Simulation summary

Pt$_{4}$Mg$_{3}$Si$_{2}$ (C2/m); r2SCAN meta-GGA; reflectance (450 nm): 56 %; reflectance (550 nm): 64 %; reflectance (633 nm): 66 %; reflectance (650 nm): 66 %
Ga$_{4}$AuPdY$_{2}$ (Amm2); r2SCAN meta-GGA; reflectance (450 nm): 52 %; reflectance (550 nm): 54 %; reflectance (633 nm): 54 %; reflectance (650 nm): 54 %
PtIrNi$_{6}$ (P4/mmm); r2SCAN meta-GGA; reflectance (450 nm): 69 %; reflectance (550 nm): 69 %; reflectance (633 nm): 69 %; reflectance (650 nm): 69 %
antiperovskite Co$_{3}$MgC; r2SCAN meta-GGA; reflectance (450 nm): 54 %; reflectance (550 nm): 52 %; reflectance (633 nm): 57 %; reflectance (650 nm): 57 %
Ir2GeSi (P21/m); r2SCAN meta-GGA; reflectance (450 nm): 42 %; reflectance (550 nm): 40 %; reflectance (633 nm): 36 %; reflectance (650 nm): 35 %
WLa$_{3}$C$_{3}$ (Cmcm); r2SCAN meta-GGA; reflectance (450 nm): 39 %; reflectance (550 nm): 41 %; reflectance (633 nm): 43 %; reflectance (650 nm): 42 %
Sc4SiAsTe2 (P2/m); r2SCAN meta-GGA; reflectance (450 nm): 37 %; reflectance (550 nm): 37 %; reflectance (633 nm): 42 %; reflectance (650 nm): 43 %
Y$_{8}$C$_{3}$OS$_{4}$ (R-3m); r2SCAN meta-GGA; reflectance (450 nm): 27 %; reflectance (550 nm): 27 %; reflectance (633 nm): 25 %; reflectance (650 nm): 24 %